{"formula": "C5H5Cs", "sg": "Pnma", "xc": "r²SCAN+rVV10", "effective hole mass along the crystallographic c axis [mₑ]": 4.3, "effective hole mass parallel to b [mₑ]": 5.4, "hole effective mass along a [mₑ]": 18}
{"formula": "LuTiSi", "sg": "P4/nmm", "xc": "r²SCAN", "Si 3p orbital occupancy per atom": 3.3, "band center ε_3p − E_F of occupied Si states [eV]": -2.55}
{"formula": "Au5Ba8Ge", "sg": "I-4", "xc": "r²SCAN", "DOS at E_F [per eV per atom]": 0.74}
{"formula": "Cu2SiO3", "sg": "C2", "xc": "r²SCAN", "calculated band gap [eV]": 1.21}
{"formula": "ZrTe5", "sg": "Cmcm", "case": "-0.75% uniaxial strain along [001]", "xc": "rev-vdW-DF2", "strain energy [meV/atom]": 0.391, "uniaxial stress (tension positive) [GPa]": -0.494}
{"formula": "Bi3SbO2Te4", "sg": "Cm", "xc": "WC", "calculated smallest valence-to-conduction band gap at the same k-point [eV]": 0.834}
{"formula": "VSrBaF6", "sg": "P-31c", "xc": "r²SCAN+U", "mean Ba Bader volume [Å³]": 26.7, "mean Sr Bader volume [Å³]": 17.4, "mean V Bader volume [Å³]": 10.5, "mean F Bader volume [Å³]": 17.8}
{"formula": "FeCo2Ge", "sg": "P4/mmm", "xc": "r²SCAN", "real part of the dielectric function at 633 nm": 5.5, "ε″(633 nm)": 30}
{"formula": "InZn2Ti2", "sg": "Cmmm", "xc": "r²SCAN", "mean Ti Bader volume [Å³]": 12.7, "mean Zn Bader volume [Å³]": 16.9, "mean In Bader volume [Å³]": 23.5}
{"formula": "MoZnMg2O6", "sg": "R3", "xc": "HSE06", "optical permittivity ε_opt": 3.98, "refraction index": 2.00, "optical birefringence": 0.142, "reflectance R (hν < E_g)": 0.110, "electronic polarisability [Å³ per formula unit]": 13.0}
{"formula": "TaMnMg2O6", "sg": "P1", "xc": "r²SCAN+U", "V_zz at the Mn nucleus [×10²¹ V/m²]": -4.26, "(V_xx − V_yy)/V_zz at the Mn site": 0.19, "absolute value of eQV_zz/h at the manganese nucleus [MHz]": 34.0, "highest ν_NQR(Mn) [MHz]": 10.1, "V_zz at the Ta nucleus [×10²¹ V/m²]": -20.6, "(V_xx − V_yy)/V_zz at the Ta site": 0.19}
{"formula": "In2Sc3Se6", "sg": "C2/m", "xc": "r²SCAN+rVV10", "elastic stiffness C11 [GPa]": 92.1, "elastic stiffness C12 [GPa]": 24.2, "elastic stiffness C13 [GPa]": 23.6, "elastic stiffness C22 [GPa]": 92.1, "elastic stiffness C23 [GPa]": 23.8, "elastic stiffness C33 [GPa]": 79.5}